First-principles data

formula	space group	method	result
PtRh2Nb3	P4/mmm	SevenNet-0 (machine-learned potential)	unit-cell volume (6 atoms) 97.66 Å³; volume per atom 16.28 Å³
V2ScK3O8	P-3m1	r2SCAN+SOC	volume of the conventional unit cell (14 atoms) 212.9 Å³
TiGeRuO6	Cmm2	r2SCAN	unit-cell volume 1454 Å³; number of formula units Z 16
B2 GaCo	Pm-3m	PBEsol	unit cell volume (2 atoms) 22.90 Å³; volume per atom 11.45 Å³
Zr3Si	I4/mmm	r2SCAN	volume of the unit cell 162.2 Å³; number of formula units Z 2
CdSe2O5	C2/c	PBE	cell volume V (Z = 4) 527.4 Å³; volume per atom 16.48 Å³
Al3Fe4	I4/mmm	r2SCAN	volume of the unit cell 178.1 Å³; number of atoms in the cell 14
anti-Ruddlesden-Popper Sr4Sb2O	-	r2SCAN+rVV10	unit-cell volume (14 atoms) 423.8 Å³
AlNbHf2C4	Pmmm	HSE06	volume of the conventional unit cell (8 atoms) 92.35 Å³
Ti2LiCl6	P-1	r2SCAN+rVV10	volume of the unit cell 193.0 Å³; number of formula units Z 1
AgCS3	R-3c	PBEsol	unit-cell volume (hexagonal axes, 30 atoms) 548.1 Å³; volume per atom 18.27 Å³
GaMoB	Cmcm	r2SCAN	unit-cell volume (Z = 4) 139.2 Å³; volume per atom 11.60 Å³
L12 NbRu3	Pm-3m	PET-MAD-S 1.6 (machine-learned potential)	volume of the unit cell (4 atoms) 58.18 Å³
Si3(NH3)H3NBr6	P1	r2SCAN+D4	unit cell volume (17 atoms) 366.5 Å³; volume per atom 21.56 Å³
ZnO	-	SevenNet-0 (machine-learned potential)	cell volume V 49.64 Å³; number of atoms in the cell 4
Mo4Te7Se	Cm	r2SCAN+rVV10	volume of the unit cell 603.9 Å³; number of formula units Z 2
Nb3Ta4Ti4	C2/m	r2SCAN	cell volume V 390.1 Å³; number of formula units Z 2; volume per atom 17.73 Å³
ordered Hf0.25Zr0.25Ti0.5PdCuAl	I-42m	SCAN+rVV10	unit-cell volume (32 atoms) 468.2 Å³; volume per atom 14.63 Å³
IrPtRuNb	P4mm	r2SCAN	cell volume V 60.76 Å³; number of atoms in the cell 4
AuAgS2	C2/m	HISS	volume of the unit cell (8 atoms) 178.1 Å³; volume per atom 22.26 Å³
PtRb2As2	Cmcm	r2SCAN+rVV10	volume of the unit cell (Z = 4) 597.8 Å³
BiAuHg2	F-43m	PET-OMat-S (machine-learned potential)	conventional cell volume (16 atoms) 392.9 Å³
tetragonal LaOCl	P4/nmm	r2SCAN	cell volume V (6 atoms) 117.5 Å³
Hf2GaAsS2	P-4m2	r2SCAN	volume of the unit cell 103.9 Å³; number of atoms in the cell 6; volume per atom 17.32 Å³